1. triclinic Bi2HgF12 (P-1, no. 2): r2SCAN+rVV10 mdh* 15 m₀, NV (300 K) 1.4e+21 cm^-3, energy spacing of the two uppermost valence bands 0.09 eV
2. tetragonal Zr3Ru2In (P4/mmm, no. 123): DFT (r2SCAN) absolute value of eQV_zz/h at the indium nucleus 106 MHz, highest pure quadrupole resonance frequency of indium 17.6 MHz
3. La2Ir5Si4 (Fmmm): DFT (r2SCAN) density of states at the Fermi level with spin-orbit coupling 0.44 per eV per atom, cohesive energy including spin-orbit coupling 6.26 eV atom⁻¹
4. Ag4Al3 (Immm), +2% biaxial strain in the (001) plane, other dimensions held: r2SCAN+SOC DOS within ~0.2 eV of EF 0.262 states/eV per atom